Calculated properties

When As1 Ga1 Hf4 N2 (space group No. 187) (on the lattice of Hf4AuGaN2) is calculated with HISS+SOC, the theoretical band gap is 0.00 eV. We ran HSE06 on Cu1 Sc2 Ti1 (space group No. 123) (-1.5% uniaxial strain along [001]) and found that its density of states within about 0.2 eV of the Fermi level is 0.811 states/eV per atom and its mean Fermi velocity is 3.204 10⁵ m/s. We ran r²SCAN + SOC on Ag3 Ta1 Te4 (space group No. 215) and found that its valence split off energy is 0.30 eV, its valence spin splitting is 2 meV, its conduction spin splitting is 30 meV and its conduction spin splitting coefficient α is 0.37 eV Å. We ran HSE06 on Au1 Ba2 Ga1 P1 (space group No. 11) and found that its theoretical band gap is 0.00 eV. When Zr4Fe3Rh (space group Pmmm) is calculated with r²SCAN, the magnetisation is 0.20 T and the spin polarisation at Fermi level is -17 %. When MnHfBr6 (space group P-31c) is calculated with HSE06, the theoretical least direct gap is 3.89 eV and the theoretical band gap with spin-orbit coupling is 3.76 eV. We ran r²SCAN on O6 Sb1 Sr2 Tm1 (space group No. 14) and found that its highest polar longitudinal frequency is 726 cm-1. We ran HSE06 + SOC on B1 Ca3 N3 (space group No. 123) and found that its undoped Seebeck coefficient (a, 900 K) is 25 μV/K and its undoped Seebeck coefficient (c, 900 K) is -841 μV/K. When Cs3Rb2CuSb2 (space group R-3m) is calculated with r²SCAN+rVV10, the mean Bader charge (Cs) is 0.64 e, the mean Bader charge (Rb) is 0.72 e, the mean Bader charge (Cu) is -0.38 e and the mean Bader charge (Sb) is -1.49 e. When PtRhO2 (space group R-3m) is calculated with r²SCAN, the states at the Fermi level is 0.092 per eV per atom. We ran r²SCAN on the (101) face of Ge1 Ir3 (space group No. 140) (Ir-terminated, with IrGe beneath) and found that its surface energy is 2.11 J/m². We ran r²SCAN on In3 Mg1 Sr2 (space group No. 69) and found that its mean Bader charge (Sr) is 1.31 e, its mean Bader charge (Mg) is 1.13 e and its mean Bader charge (In) is -1.25 e. When Mg2 Pb1 Se4 Zn1 (space group No. 6) is calculated with TM (remark: doubtful: it includes the strain energy of another functional's geometry), the formation energy is -0.78 eV per atom. We ran r²SCAN on Nd2CuO4-type La2PdO4 and found that its density is 7.11 g/cm³, its energy above competing phases is 40 meV/atom and its states at Fermi level is 0.41 per eV per atom. Experimentally, it has a density of 7.177 g/cm³ (powder, X-ray). When Ce1 Eu1 Li1 Se3 (space group No. 63) is calculated with HSE06, the theoretical band gap is 1.45 eV. We ran r²SCAN on ordered Sr2.5Ca2.5Mg (space group No. 12) and found that its bulk modulus is 16 GPa. When Ca3 F2 Sn1 (space group No. 63) (+1.6% biaxial strain in the (001) plane, other dimensions held) is calculated with PBEsol, the lowest optical phonon at the zone centre (negative if imaginary) is 51.67 cm⁻¹. We ran r²SCAN + SOC on electrons in N6 Ta3 Y1 (space group No. 11) (remark: The undoped crystal's own electrons and holes change the coefficient by 10 μV/K or more up to 10¹⁸ per cm³ at 900 K, and the second set's often at heavier doping and lower temperature too. Those values hang on the gap, and on giving electrons and holes the same relaxation time. r2SCAN usually makes a gap too narrow. HSE06 gives these bands a gap of 1.29 eV) and found that its Seebeck coefficient at 300 K (doping 1e+18 per cm³) is -493 μV/K, its Seebeck coefficient at 300 K (doping 1e+19 per cm³) is -296 μV/K, its Seebeck coefficient at 300 K (doping 1e+20 per cm³) is -115 μV/K and its Seebeck coefficient at 300 K (doping 1e+21 per cm³) is -20 μV/K. We ran rev-vdW-DF2 on Be2 Ir1 (space group No. 139) and found that its density is 11.54 g/cm³, its energy above competing phases is 50 meV/atom and its states at Fermi level is 0.20 per eV per atom. We ran r²SCAN on the (010) surface of Cu2ZnGeTeS3 (space group Cm) (ending in ZnGeTeS over Cu) and found that its work function is 5.43 eV. We ran PET-OMat-S (machine-learned potential) on Mg1 Na2 Sn1 Te4 (space group No. 82) (remark: doubtful: it relaxed to a cell whose proportions differ from the given one's by over 8%) and found that its formation energy is -0.64 eV per atom. When ZnInGa6 (space group Pmm2) is calculated with r²SCAN, the interband ε2 (0.5 eV) is 73, the interband ε2 (0.75 eV) is 31, the interband ε2 (1 eV) is 19, the interband ε2 (1.25 eV) is 13, the interband ε2 (1.5 eV) is 10 and the interband ε2 (2 eV) is 8.8. When AlAs/InP on GaP0.375Sb0.625(110) is calculated with HSE06 + SOC, the electron barrier from the first layer into the second is -0.450 eV, the hole barrier from the first layer into the second is 0.019 eV, the theoretical first layer's gap is 1.835 eV and the theoretical second layer's gap is 1.404 eV. We ran LDA on the (100) surface of Ge2STe (space group P21/m) (17.3 Å film) and found that its surface ionization energy is 4.73 eV.